TiTa5C6 (P-3m1, trigonal) by GGA-PBEsol -> unit-cell volume (12 atoms) 129.4 Å³, volume per atom 10.78 Å³
RbMnWBr6 (Pmma, orthorhombic) by r²SCAN+U+rVV10 -> unit-cell volume 611.3 Å³, number of atoms in the cell 18, volume per atom 33.96 Å³
Ge6Se2Te3S (C2) by SevenNet-l3i5 (machine-learned potential) -> unit-cell volume (24 atoms) 631.0 Å³, volume per atom 26.29 Å³
B17N15 (R3m) by HSE -> unit-cell volume (hexagonal axes, 96 atoms) 1072 Å³